First-principles data

Q: What does HSE06 give for CdZnSi2SbP3 [P1]?
A: The conventional cell volume is 176.7 Å³ and the number of atoms in the cell is 8.

Task: estimate the PBEsol result for AgAl3 [R-3m].
Answer: unit cell volume (hexagonal axes) 195.3 Å³ and number of atoms in the cell 12

Task: estimate the r2SCAN+rVV10 result for BaYAgSe3 [Cmcm].
Answer: cell volume (Z = 4) 640.3 Å³

Task: estimate the optB88-vdW result for ordered CuI0.25Cl0.75 [P-43m].
Answer: cell volume V (8 atoms) 173.1 Å³

Q: What does MACE-MPA-0 (machine-learned potential) give for TaRuIrCo [Pmmm]?
A: The unit-cell volume (4 atoms) is 56.46 Å³ and the volume per atom is 14.11 Å³.

Task: estimate the r2SCAN+rVV10 result for TiGeO4 [Cmmm].
Answer: conventional cell volume (12 atoms) 118.1 Å³

Q: What does r²SCAN give for scheelite-type YVO4?
A: The volume of the conventional unit cell is 283.8 Å³, the number of formula units Z is 4 and the volume per atom is 11.83 Å³.

Q: What does AM05 give for ordered CsNa0.5Li0.5ZnO2 [Cm]?
A: The unit-cell volume is 327.9 Å³ and the number of atoms in the cell is 20.

Q: What does PBEsol give for AgAuSn6Bi2 [P2]?
A: The volume of the unit cell (10 atoms) is 258.9 Å³.

Q: What does MACE-MPA-0 (machine-learned potential) give for MgFeTe2 [P-4m2] (remark: not the ground state)?
A: The unit cell volume is 125.4 Å³ and the number of atoms in the cell is 4.

Q: What does r²SCAN give for ThIrP [P6_3/mmc]?
A: The unit cell volume (Z = 2) is 119.8 Å³.

Q: What does PBE give for CsFe2P2 [I4/mmm]?
A: The volume of the conventional unit cell (Z = 2) is 207.9 Å³.